Computed values

Within r2SCAN+rVV10 with HSE06 band edges, P63mc PbI2(0001) [4H polytype] on Fd-3m Si(111) is found to have an Ev(PbI2) - Ev(Si) of -1.67 eV and an Ec(PbI2) - Ec(Si) of -0.583 eV.

Within r2SCAN with hybrid band edges, a-Ga0.6Zr0.4O1.7/4H-SiC (remark: a learned potential made the glass; this method failed a lab check: barrier for electrons) is found to have an electron barrier height of -0.067 eV.

orthorhombic PdSiSe (Pca21) was studied in HSE06 hybrid DFT, where its computed electronic band gap equals 0.4 eV.

Mg at the Ga position in cubic ordered Ga0.875Al0.125Sb (F-43m) (24g position, fractional coordinates 0.0, 0.25, 0.25, growth environment where the defect forms most readily) was studied in r2SCAN+rVV10 with HSE06 band edges, where its formation energy with the Fermi level at midgap equals 0.36 eV.

Within r2SCAN + spin-orbit coupling, tetragonal La2SeSF2 (P4mm) is found to have a band gap Eg including spin-orbit coupling (r2SCAN) of 1.68 eV.

Within r2SCAN meta-GGA, orthorhombic Cu3Al (Imm2) (lattice fixed to that of Ag3Al) is found to have an average DOS within approximately ±0.2 eV of the Fermi level of 0.342 states/eV per atom and an average electron speed at the Fermi level of 8.746 10⁵ m/s.

rhombohedral Ni3MnO6 (R3) was studied in r2SCAN+U, where its energy of the lowest non-ferromagnetic order relative to the ferromagnetic state equals -28 meV per magnetic atom.

Within DFT (PBEsol), hexagonal Cd2HgS3 (P63mc) is found to have a minimum optical phonon frequency ω_min at the Γ point (imaginary modes negative) of 19.69 1/cm, a directionally averaged lattice thermal conductivity κL at 300 K of 3.003 W/m·K, a lattice thermal conductivity perpendicular to the c axis at 300 K of 3.474 W/m·K, a lattice thermal conductivity κL along c at 300 K of 2.062 W/m·K and an average lattice thermal conductivity of the isotopically pure crystal at 300 K of 3.076 W/m·K.

Within r2SCAN+rVV10, FeS (Cmme) (at 300 K) is found to have a κph ∥ a of 20 W/m·K, a b-axis lattice thermal conductivity of 22 W/m·K and a κL,c of 2.7 W/m·K. When FeS (phase not stated) is measured, the thermal conductivity is 1.05 W/(m K).

monoclinic Mn2NbS6 (C2/m) was studied in r2SCAN+U+rVV10, where its energy barrier for interlayer sliding equals 2.48 meV/Å^2 and its interlayer sliding barrier (at the harder gap if there are two) equals 2.49 meV/Å^2.

Within DFT (PBEsol), tetragonal CaNiRuGe2 (I-4m2) is found to have a minimum optical phonon frequency ω_min at the Γ point (imaginary modes negative) of 142.0 1/cm, a ρph(300 K) in the ab plane of 19.28 micro-ohm cm, a ρc (phonon-limited, 300 K) of 12.74 micro-ohm cm, an EPC constant λ of 0.220 and a mean free path le of conduction electrons at 300 K of 10.67 nm.

YF3(010)/HfS3(001) was studied in r2SCAN+rVV10, where its ideal work of separation (W_sep) equals 0.28 J m⁻², its minimum atom–atom distance between film and substrate equals 2.93 Å and its potential step due to the interface dipole equals 0.35 eV.

Within r2SCAN+rVV10, tetragonal AgGeTeSe (P4mm) is found to have a DOS at the Fermi level of 0.35 per eV per atom.

The (0 1 0) facet of orthorhombic Y3Pt (Pnma) (outermost layer Y, subsurface YPt) was studied in r2SCAN meta-GGA, where its γ_surf equals 1.1 J m⁻².

Within PET-OMAD-S (machine-learned potential), monoclinic Cs2BaMg2S4 (C2/m) is found to have an incompressibility of 21 GPa.

Within r2SCAN meta-GGA, tetragonal Sr2PtZn3Al4 (P-4m2) is found to have an ε1 at 633 nm of -7.0 and an ε2 at 633 nm of 16.

K2Cu3ZrF12 (C2) was studied in r2SCAN+U, where its mean atomic volume equals 17 Å^3/atom.

Within r2SCAN meta-GGA, tetragonal Y2ScZnN (P4/mmm) is found to have a free-carrier plasma frequency of 2.11 eV, a square root of the mean-square Fermi velocity of 2.05 ×10⁵ m/s, a ρ0λ product of 25.4 ×10⁻¹⁶ Ω m², a smallest intraband plasma frequency of 2.00 eV, a Drude plasma energy (maximum over directions) of 2.33 eV and a ρλ along the most favorable axis of 21.2 ×10⁻¹⁶ Ω m².

CaTi2O4-type MgCr2O4 was studied in BEEF-vdW, where its ΔHf equals -2.2 eV per atom. Measurements on MgCr2O4 (picrochromite, Fd-3m) find a formation enthalpy of -1783.6 kJ/mol (298.15 K).

PtCrSe4 (C2/m) was studied in r2SCAN+rVV10, where its DOS at the Fermi level equals 0.39 per eV per atom.

Within r2SCAN and r2SCAN+rVV10, Mg3In2S6 (R3) (remark: signs depend on the cell's orientation) is found to have a r13 of 1.70 pm/V, a r11 of -1.63 pm/V, a r33 of -0.77 pm/V, a r51 of 0.67 pm/V, a r22 of -0.14 pm/V and a r41 of 0.08 pm/V.

Within r2SCAN meta-GGA, orthorhombic Y3Ir2Si2 (Cmcm) is found to have a shear modulus G of 60.6 GPa, a Young's modulus of elasticity of 157 GPa, a negative ratio of transverse to axial strain of 0.29, a D_calc of 8.41 g/cm3, a bulk modulus under hydrostatic loading of 125 GPa and an elastic anisotropy (universal index) of 0.14.

tetragonal MnCo2Tl3 (P4/mmm) was studied in SevenNet-0 (machine-learned potential), where its C44 equals 8.92 GPa, its Poisson's ratio (Voigt–Reuss–Hill average) equals 0.425, its longitudinal sound speed in the polycrystalline material equals 2.768 km/s, its polycrystalline shear wave velocity equals 1.000 km/s and its Debye temperature (elastic) equals 128.3 K.

La4SnAsS2 (P2/m) was studied in r2SCAN meta-GGA, where its average DOS within approximately ±0.4 eV of the Fermi level equals 0.329 states/eV per atom.

Within r2SCAN meta-GGA, tetragonal Ag2ZnSn (P4/mmm) is found to have an Ag 4d orbital occupancy per atom of 9.8, a mean energy of the filled silver 4d states measured from the Fermi level of -5.26 eV, a Zn 3d orbital occupancy per atom of 10, a mean energy of the filled zinc 3d states measured from the Fermi level of -7.86 eV, a Sn 5s orbital occupancy per atom of 1.7 and a mean energy of the filled tin 5s states measured from the Fermi level of -7.46 eV.

Na2Ca2IrO6 (C2/m) was studied in r2SCAN meta-GGA, where its ΔHf equals -2.0 eV per atom.

TiTaV2O6 (P1) was studied in r2SCAN+U, where its Ti phonon band center equals 276 1/cm, its Ta phonon band center equals 166 1/cm, its V phonon band center equals 260 1/cm and its O phonon band center equals 443 1/cm.

CaVO3 (C2/c) was studied in r2SCAN+U, where its Néel point equals 143 K, its T_MFA equals 180 K, its paramagnetic Curie–Weiss temperature equals 27 K, its magnon bandwidth equals 134 meV and its maximum magnon propagation speed equals 28 km/s.

the cubic NbN(100)/BaZnF4(010) interface was studied in r2SCAN+rVV10 with HSE06 band edges (remark: this method failed a lab check: a barrier's change between two metals on one substrate), where its electron injection barrier equals 0.472 eV and its hole injection barrier equals 6.69 eV.

Nb3Te(111)/RbPrSe2(0001) was studied in r2SCAN+rVV10 (remark: this method failed a lab check: work of separation), where its ideal work of separation (W_sep) equals 0.27 J m⁻².

ScTiSe3 (C2/m) was studied in r2SCAN meta-GGA, where its DOS at the Fermi level equals 0.17 per eV per atom.

P-type carriers in orthorhombic La3TaO7 (Cmmm) was studied in r2SCAN + spin-orbit coupling, where its thermopower at 300 K for a doping level of 1e+18 cm⁻³ equals 714 μV/K, its thermopower at 300 K for a doping level of 1e+19 cm⁻³ equals 516 μV/K, its thermopower at 300 K for a doping level of 1e+20 cm⁻³ equals 319 μV/K and its thermopower at 300 K for a doping level of 1e+21 cm⁻³ equals 137 μV/K.